First-principles data

BaGeO$_3$ (P2$_1$2$_1$2$_1$) | rigid-ion Morse (force field) | volume of the conventional unit cell: 352.4 Å³ | number of formula units Z: 4 | volume per atom: 17.62 Å³
Sr$_2$ZrRuO$_6$ (I4/m) | MACE-MPA-0 (machine-learned potential) | cell volume V (Z = 2): 269.6 Å³ | volume per atom: 13.48 Å³